| Crystal | Symmetry | Functional | Result |
|---|---|---|---|
| W4GaGeC2 | P-6m2, no. 187 | r²SCAN | unit cell volume (8 atoms) 106.4 Å³ |
| BaAgAsS4 | I-4 | SevenNet-0 (machine-learned potential) | unit cell volume 431.2 Å³; number of atoms in the cell 14; volume per atom 30.80 Å³ |
| RuCo | Pm-3m, no. 221 | SevenNet-l3i5 (machine-learned potential) | unit cell volume 23.90 Å³; number of formula units Z 1 |
| Rb2Ag2VTe4 | C222 | r2SCAN+rVV10 | unit cell volume 596.7 Å³; number of atoms in the cell 18 |
| NaBaTiBiO6 | F-43m, no. 216 | GGA-PBEsol | unit cell volume 528.9 Å³; number of atoms in the cell 40 |
| Zr2AuAl | I4/mmm, no. 139 | GGA-PBEsol | unit cell volume 149.6 Å³; number of atoms in the cell 8 |
| SrCo2PtO6 | Cmmm, no. 65 | r²SCAN | unit cell volume 211.8 Å³; number of atoms in the cell 20 |
| ScTi2Ga4 | I4/mmm, no. 139 | AM05 | unit cell volume 229.2 Å³; number of atoms in the cell 14 |
| K2PdSb2 | Cmcm, no. 63 | r2SCAN+rVV10 | unit cell volume 640.4 Å³; number of formula units Z 4 |
| Mg5In6O8(PO4)4 | C2/m | r2SCAN+rVV10 | unit cell volume (78 atoms) 883.7 Å³ |
| Ba2FeB2O6 | P21/c, no. 14 | PBE+U | unit cell volume (Z = 2) 321.9 Å³ |
| Ca2CdI2Br4 | C2/m, no. 12 | r2SCAN+D3(BJ) | unit cell volume 614.3 Å³; number of formula units Z 2 |
| Ti2FeIr2PdAl2 | P-4m2, no. 115 | TM | unit cell volume 110.4 Å³; number of formula units Z 1 |
| Lu3CuO5 | P21/c, no. 14 | r²SCAN | unit cell volume (72 atoms) 1038 Å³; volume per atom 14.42 Å³ |
| InGa2AlAs4 | R3m, no. 160 | PBE+D4 | unit cell volume (hexagonal axes, 24 atoms) 584.6 Å³ |
| In2Ga3Sb5 | Cm | r²SCAN | unit cell volume 626.3 Å³; number of formula units Z 2 |
| MnV5Cr2 | I4/mmm, no. 139 | HSE | unit cell volume (16 atoms) 192.4 Å³ |
| ZrNH | F-43m, no. 216 | GGA-PBEsol | unit cell volume (Z = 4) 123.2 Å³ |
| Ba4AgAuO6 | Cmcm, no. 63 | r²SCAN | unit cell volume (48 atoms) 879.8 Å³ |
| rhombohedral Sb | R-3m | PBEsol+D3(BJ) | unit cell volume (hexagonal axes, 6 atoms) 168.2 Å³; volume per atom 28.03 Å³ |
| AgNiF4 | P2/c, no. 13 | r2SCAN+U | unit cell volume (12 atoms) 153.0 Å³ |
| Tl2CoFeF7 | Imma, no. 74 | PBE+U | unit cell volume 711.0 Å³; number of atoms in the cell 44 |
| MgGe2O5 | Cmcm | SevenNet-0 (machine-learned potential) | unit cell volume 353.0 Å³; number of formula units Z 4 |
| NaPt2RhO6 | R3, no. 146 | r²SCAN | unit cell volume (hexagonal axes) 417.6 Å³; number of atoms in the cell 30 |